First-principles data

r²SCAN predicts that NaPO3NH3 in P63 has an electric field gradient V<sub>zz</sub> at O of 7.80 ×10²¹ V/m², a quadrupole asymmetry parameter for oxygen of 0.10, an absolute value of the nuclear quadrupole coupling constant of oxygen of 4.83 MHz, a highest nuclear quadrupole resonance frequency of oxygen of 1.45 MHz, an electric field gradient V<sub>zz</sub> at N of -0.065 ×10²¹ V/m² and a quadrupole asymmetry parameter for nitrogen of 0.00.

GGA-PBEsol gives IrEu<sub>4</sub> in I4<sub>1</sub>/amd an EPC constant λ for minority-spin electrons of 0.16 and a transport EPC parameter in the minority spin channel of 0.16.

PET-OMat-S+D3(BJ) (machine-learned potential) gives ScO<sub>2</sub> in C2/m (uniaxially strained by +3% along [100], zero transverse strain) a lowest zone-center optical phonon frequency (negative if imaginary) of 189.5 cm⁻¹.

r2SCAN+U predicts that CuB2O4 in I-4, No. 82 has a calculated density of 4.31 g/cc and a formation energy with respect to competing phases of 80 meV atom⁻¹. Experiment gives CuB2O4 (tetragonal, I-42d) a density of 3.859 g/cm³.

r2SCAN with HSE06 band edges gives O replacing N (O<sub>N</sub>) in ordered Ga<sub>0.75</sub>Al<sub>0.25</sub>N in Pm (1b site (0.87, 0.5, 0.16), under growth conditions most favorable to the defect) a ΔE<sub>f</sub>(q = +1) with the Fermi energy at the VBM of -1.51 eV, a ΔE<sub>f</sub>(q = 0) with the Fermi energy at the VBM of 2.17 eV and a ΔE<sub>f</sub>(q = -1) with the Fermi energy at the VBM of 6.41 eV.

r²SCAN predicts that Al<sub>16</sub>Pd<sub>7</sub>Zr<sub>6</sub> in Fm-3m has a plasma frequency of 2.7 eV, an rms electron speed at E<sub>F</sub> of 0.45 ×10⁶ m/s, an Allen–Dynes logarithmically averaged phonon energy of 13 meV, a coupling-weighted RMS phonon energy of 19 meV, an electron-phonon coupling constant λ times mean square phonon energy of 120 meV² and a phonon energy at 50% of the integrated e-ph coupling strength λ of 11 meV.

r2SCAN, averaged at 300 K, over all directions predicts that SrSi<sub>2</sub>O<sub>5</sub> in C2/c has an average effective mass of holes of 4.82 mₑ.

r2SCAN+U predicts that a neutral Ca-site vacancy (V<sub>Ca</sub>) in double perovskite WFeCa<sub>2</sub>O<sub>6</sub> (in the calcium-rich limit) has a change in total magnetic moment of 2 Bohr magnetons.